Simulation summary

Q: What does DFT-PBEsol give for Ba2TiSnO6 in P4/mmm?
A: The conventional cell volume is 133.3 Å³ and the number of atoms in the cell is 10.

Q: What does PET-MAD-S 1.6 (machine-learned potential) give for GaAlBN3 in P3m1?
A: The conventional cell volume is 111.0 Å³ and the number of formula units Z is 2.

Task: estimate the r2SCAN+rVV10 result for Rb4BaAs2 in Pnma.
Answer: conventional cell volume 1182 Å³, number of atoms in the cell 28 and volume per atom 42.22 Å³

Task: estimate the r2SCAN+rVV10 result for BaZnSn in P63/mmc.
Answer: conventional cell volume (6 atoms) 186.7 Å³

Task: estimate the DFT (LDA) result for MgCdZn2Se3S in Cm.
Answer: conventional cell volume 374.2 Å³ and number of formula units Z 2

Q: What does LAK give for PbGe2 in P-3m1?
A: The conventional cell volume is 186.3 Å³ and the number of formula units Z is 2.

Q: What does DFT (r2SCAN) give for Lu2NbMoC4 in R-3m?
A: The conventional cell volume (hexagonal axes) is 292.3 Å³ and the number of formula units Z is 3.

Task: estimate the PBE0 result for anatase titanium(IV) oxide.
Answer: conventional cell volume (Z = 4) 135.5 Å³ and volume per atom 11.29 Å³

Task: estimate the vdW-DF-C09 result for MgTiHgGa in Pmmm.
Answer: conventional cell volume (Z = 1) 69.38 Å³

Q: What does DFT (LDA) give for β-sodium tetrathioantimonate?
A: The conventional cell volume is 343.2 Å³, the number of atoms in the cell is 16 and the volume per atom is 21.45 Å³.

Q: What does DFT (r2SCAN) give for ordered LaIn0.5Al0.5 in P4/mmm?
A: The conventional cell volume (4 atoms) is 117.5 Å³ and the volume per atom is 29.37 Å³.

Q: What does PET-OMAD-S (machine-learned potential) give for Ti3Rh4Au in R-3m?
A: The conventional cell volume (hexagonal axes) is 349.4 Å³ and the number of atoms in the cell is 24.

Q: What does DFT (LDA) give for SnGe2S3 in C2/m?
A: The conventional cell volume (24 atoms) is 481.3 Å³.

Q: What does DFT (r2SCAN) give for CsSr2SbO in P4/mmm?
A: The conventional cell volume is 153.4 Å³ and the number of atoms in the cell is 5.

Q: What does PBE+D3(BJ) give for 2H-WSSe?
A: The conventional cell volume (Z = 2) is 111.4 Å³.

Q: What does DFT (r2SCAN) give for CrMn in Pm-3m?
A: The conventional cell volume is 28.20 Å³, the number of formula units Z is 1 and the volume per atom is 14.10 Å³.